DFT results

Compound & Space group & Method & Total spin moment [μB per formula unit] \\
\hline
MgTe3 & Im-3m & r2SCAN meta-GGA & 0.00 \\